Simulation summary

formula  symmetry  system  theory  remark  result
monoclinic InVO4  C2/m  -  DFT-r2SCAN  -  electron polaron coupling constant α 4.55; stabilisation energy of the electron polaron 292 meV; electron polaron effective mass 12 mₑ; dimensionless Fröhlich hole–phonon coupling constant 4.43; hole-polaron binding energy Eb 286 meV
Cu3AlO6  R3  -  DFT-r2SCAN  -  ρ_calc 5.66 g/cc; signed distance to the hull of all other phases (positive above) 77 meV atom⁻¹; energy of cohesion 4.45 eV atom⁻¹
FePS3  C2/m  -  DFT (LDA)  -  net magnetic moment μ 0.00 μB per atom
Hf2GaTe  Cmcm  -  r2SCAN+rVV10  -  principal component of the electric field gradient at the gallium site 1.26 ×10²¹ V/m²; (Vxx − Vyy)/Vzz at the Ga site 0.22; magnitude of the Ga quadrupole coupling constant 5.22 MHz; highest nuclear quadrupole resonance frequency of gallium 2.63 MHz; principal component of the electric field gradient at the tellurium site 10.7 ×10²¹ V/m²; (Vxx − Vyy)/Vzz at the Te site 0.09
Cu11Ga9  P2/m  -  DFT-r2SCAN  -  Drude plasma energy ħΩ_p 6.37 eV; √⟨v_F²⟩ 10.0 ×10⁵ m/s; ρ0λ product 12.7 ×10⁻¹⁶ Ω m²; minimum plasma frequency 4.95 eV; Drude plasma energy (maximum over directions) 7.52 eV; ρλ product along the best axis 9.54 ×10⁻¹⁶ Ω m²
CaC2-III  -  -  r2SCAN+rVV10  -  calculated energy gap 2.53 eV
HgZrI4  C2/c  -  r2SCAN+rVV10  -  average atomic basin volume of mercury from Bader analysis 44.2 Å3; average atomic basin volume of zirconium from Bader analysis 14.5 Å3; average atomic basin volume of iodine from Bader analysis 46.8 Å3
BaCoSiO4  P6_3  -  r2SCAN+U  -  electron effective mass in the ab plane 0.70 mₑ; electron effective mass along the c axis 0.62 mₑ
BaGaF5  P212121  S on F's site, site 4a at 0.02 0.86 0.0  r2SCAN with HSE06 band edges  further charges may be stable  number of unpaired electrons in the +3 charge state 0.00; number of unpaired electrons in the +1 charge state 0.00; number of unpaired electrons in the 0 charge state 1; number of unpaired electrons in the -1 charge state 0.00
Ca2ScAg3  P4/mmm  -  DFT-r2SCAN  -  (ρλ)_max (worst transport axis) 16.2 ×10⁻¹⁶ Ω m²
SrAsH  R3m  -  MACE-MPA-0 (machine-learned potential)  -  Hill-averaged shear modulus GH 22.92 GPa; VRH-averaged elastic modulus E 57.88 GPa; C11 68.26 GPa; C12 29.75 GPa; C13 25.46 GPa; C33 67.95 GPa
K2CuVS4  Fddd  electrons  r2SCAN + SOC  The undoped crystal's own electrons and holes change the coefficient by 10 μV/K or more up to 10¹⁸ per cm³ at 900 K, and the second set's often at heavier doping and lower temperature too. Those values hang on the gap, and on giving electrons and holes the same relaxation time. r2SCAN usually makes a gap too narrow. HSE06 gives these bands a gap of 2.29 eV  S (900 K, doping 1e+18 cm⁻³) -726 μV K⁻¹; S (900 K, doping 1e+19 cm⁻³) -585 μV K⁻¹; S (900 K, doping 1e+20 cm⁻³) -387 μV K⁻¹; S (900 K, doping 1e+21 cm⁻³) -191 μV K⁻¹
ScAlO3 perovskite  -  Al-on-Sc antisite defect (Al_Sc), optimal growth conditions for forming the defect  r2SCAN with HSE06 band edges  further charges may be stable  formation energy with the Fermi level at midgap 1.12 eV
Li2VO3  Cmcm  -  r2SCAN+U  the magnetic order is undecided  largest site-resolved magnetic moment 0.74 μ_B; μ_0M_s 0.00 T; energy of the lowest non-ferromagnetic order relative to the ferromagnetic state 0.0 meV per magnetic atom
Cu2O  Pn-3m  shear strain of +1.5% between the [110] and [001] directions  rigid-ion Morse (force field)  -  energy relative to the unstrained structure 0.180 meV atom⁻¹; tangential stress 0.296 GPa
Na2PbS2  P-3m1  -  WC  -  calculated smallest direct gap 1.778 eV
LaCe3N4  Cmmm  -  DFT-r2SCAN  -  minimum cerium–nitrogen bond distance d_min 2.49 Å; minimum lanthanum–nitrogen bond distance d_min 2.64 Å
TiO2(B)  C2/m  Ni substitutional on Ti (Ni_Ti), 4i Wyckoff site with reduced coordinates (0.1, 0, 0.21)  r2SCAN with HSE06 band edges  -  emission linewidth at 300 K for electron capture by the -1 charge state 0.65 eV
Y2Ni4InGa3  P-4m2  -  DFT-r2SCAN  -  logarithmic volume derivative of the magnetic moment 1.90
Zr6ZnN  P-1  -  DFT-r2SCAN  -  real part ε1 of the complex permittivity for 633 nm light 0.75; imaginary dielectric function ε2(633 nm) 24
InAlI4  P21/m  -  r2SCAN+rVV10  -  elastic tensor component C11 19.2 GPa; elastic tensor component C12 7.8 GPa; elastic tensor component C13 6.2 GPa; elastic tensor component C22 24.6 GPa; elastic tensor component C23 4.7 GPa; elastic tensor component C33 18.7 GPa
AuTe2I  Pmma  n-type conduction  r2SCAN + SOC  The undoped crystal's own electrons and holes change the coefficient by 10 μV/K or more up to 10²⁰ per cm³ at 300 K, up to 10²¹ at 600 K and up to 10²¹ at 900 K, and the second set's often at heavier doping and lower temperature too. Those values, of which some even have their sign reversed, hang on the overlap, and on giving electrons and holes the same relaxation time. r2SCAN can close a real gap. HSE06 gives these bands no gap  S (300 K, doping 1e+18 cm⁻³) 1 μV K⁻¹; S (300 K, doping 1e+19 cm⁻³) 0 μV K⁻¹; S (300 K, doping 1e+20 cm⁻³) -6 μV K⁻¹; S (300 K, doping 1e+21 cm⁻³) -21 μV K⁻¹
SrYO2  C2/m  -  DFT-r2SCAN  -  E_f -3.10 eV atom⁻¹
Na4WO2N2  P-1  -  r2SCAN shifted to the HSE06 gap  -  static refractive index n(0) 1.85; high-frequency dielectric constant 3.44; refractive index at a wavelength of 589 nm 1.91; long-wavelength Δn 0.203; Δn(589 nm) 0.233; νd 22